First-principles data

Formula & Symmetry & Theory & Result \\
\hline
La$_{5}$Bi$_{4}$Te & Immm & DFT-r2SCAN & unit cell volume (Z = 2) 728.0 Å³ \\
Pb$_{2}$ZnSe$_{2}$Te & I4/mmm & PET-MAD-S 1.6 (machine-learned potential) & unit cell volume 332.4 Å³; number of atoms in the cell 12 \\
SnAgAuInBi & P3m1 & DFT-PBEsol & unit cell volume 276.8 Å³; number of formula units Z 2 \\
Li$_{4}$AgCl$_{5}$ & R3m & r²SCAN+D4 & unit cell volume (hexagonal axes, Z = 3) 638.0 Å³ \\
ReO3-type WO$_{3}$ & - & WC & unit cell volume 54.93 Å³; number of formula units Z 1 \\
CdBe$_{3}$S$_{3}$Te & R3m & PET-OMat-S (machine-learned potential) & unit cell volume (hexagonal axes) 459.6 Å³; number of atoms in the cell 24 \\
AlB$_{3}$N$_{3}$As & Cm & GFN1-xTB (tight binding) & unit cell volume (Z = 2) 167.5 Å³; volume per atom 10.47 Å³ \\
NaHgSe & C2/m & optB88-vdW & unit cell volume 343.3 Å³; number of atoms in the cell 12; volume per atom 28.61 Å³ \\
Tl$_{5}$FeBr$_{8}$ & I$\bar{4}$ & r²SCAN+U+rVV10 & unit cell volume 1124 Å³; number of atoms in the cell 28 \\
YGa6 & Pm-3m & DFT-r2SCAN & unit cell volume 199.3 Å³; number of formula units Z 1 \\
La2ZrNi9 & R-3m & DFT-r2SCAN & unit cell volume (hexagonal axes, 36 atoms) 515.2 Å³; volume per atom 14.31 Å³ \\
Ni2ZrAl & Fm-3m & HSE06+D3 & unit cell volume 215.4 Å³; number of formula units Z 4; volume per atom 13.46 Å³ \\
B1 InP & - & SevenNet-l3i5 (machine-learned potential) & unit cell volume (8 atoms) 170.1 Å³ \\
BiPd & P6$_{3}$/mmc & PET-OMAD-S (machine-learned potential) & unit cell volume (Z = 2) 88.24 Å³ \\
cubic VO & - & RPBE & unit cell volume (Z = 4) 75.61 Å³ \\
Y$_{6}$In$_{3}$O$_{2}$ & I4/mmm & r²SCAN+rVV10 & unit cell volume (22 atoms) 535.3 Å³ \\
Mg6As & Pm & DFT-r2SCAN & unit cell volume 1729 Å³; number of formula units Z 11 \\
Ba₂Cu₂USe₆ & C2/m, monoclinic & r²SCAN+rVV10 & unit cell volume 610.7 Å³; number of atoms in the cell 22 \\
BiCu3Se4 & I-42m & DFT-r2SCAN & unit cell volume (16 atoms) 373.9 Å³; volume per atom 23.37 Å³ \\
In2S3 & R-3c & DFT-PBEsol & unit cell volume (hexagonal axes, 30 atoms) 658.9 Å³ \\
CsTlTcFCl$_{5}$ & Imm2 & r²SCAN+SOC & unit cell volume (Z = 2) 493.9 Å³ \\
Al$_{4}$O & P3m1 & r²SCAN+rVV10 & unit cell volume (15 atoms) 204.9 Å³; volume per atom 13.66 Å³ \\
Pb$_{3}$ZnS$_{4}$ & P$\bar{4}$3m & MACE-MPA-0 (machine-learned potential) & unit cell volume (8 atoms) 252.0 Å³ \\
bismuthinite (Bi2S3) & Pnma & AM05 & unit cell volume 500.6 Å³; number of formula units Z 4 \\